First-principles data

When Li$_{3}$Zn$_{2}$In$_{3}$Se$_{4}$S$_{4}$(001) surface (P2$_{1}$/m) is calculated with r2SCAN+rVV10, the depth of the valence band maximum below the vacuum level in semilocal DFT is 6.64 eV and the surface χ (semilocal DFT) is 4.79 eV. When HfCl$_{2}$(0001) surface (P6$_{3}$/mmc) is calculated with r2SCAN+rVV10, the depth of the valence band maximum below the vacuum level in semilocal DFT is 3.78 eV and the surface χ (semilocal DFT) is 2.85 eV. We ran r2SCAN on rosiaite-type CaSb$_{2}$O$_{6}$(0001) surface and found that its depth of the valence band maximum below the vacuum level in semilocal DFT is 5.89 eV and its surface χ (semilocal DFT) is 2.22 eV.